Simulation summary

compound & space group & theory & result \\
\hline
Al2SiO5 & C2/c & an optimally tuned hybrid (PBE-based) & min. direct gap minus E_g (optimally tuned hybrid DFT) 0.00 eV; tuned percentage of short-range HF exchange 35.9 %; position variance ⟨r²⟩ − ⟨r⟩² of the tuning Wannier function 0.79 Å² \\
ordered CuIn0.5Ga0.5Te2 & I-4 & an optimally tuned hybrid (PBE-based, with a spin-orbit correction) & min. direct gap minus E_g (optimally tuned hybrid DFT) 0.00 eV \\